Calculated properties

Within DFT-r2SCAN, Zr2WN2 (space group I4/mmm) is found to have a total spin moment per formula unit of 0.00 μB. Within DFT-r2SCAN, monoclinic AlKSi2O6 (space group C2, No. 5) is found to have a total spin moment per formula unit of 0.00 μB.